{"compound": "BaSrTl4Te4", "space_group": "P2/m", "method": "DFT-LDA", "unit cell volume [Å³]": 348.3, "number of formula units Z": 1}